Calculated properties

## Sc5Rh2 (P6_3/mmc, hexagonal)
DFT-r2SCAN results
weighted surface energy of the Wulff shape: 1.303 J/m²
equilibrium crystal shape (ECS) flatness: 1.02
elongation of the equilibrium crystal shape: 1
Wulff crystal sphericity: 0.98
formation energy at a particle size of 5 nm: -0.405 eV per atom

## Mn5CuSb3 (P4/nmm, tetragonal)
DFT-r2SCAN results
weighted surface energy of the Wulff shape: 0.62 J/m²
percentage area of the main crystallographic form in the equilibrium habit: 52 %
elongation of the equilibrium crystal shape: 1

## Mn12Al14Pb3 (P4/mmm)
DFT-r2SCAN results
weighted surface energy of the Wulff shape: 0.70 J/m²
percentage area of the main crystallographic form in the equilibrium habit: 67 %
equilibrium crystal shape (ECS) flatness: 4.14
elongation of the equilibrium crystal shape: 1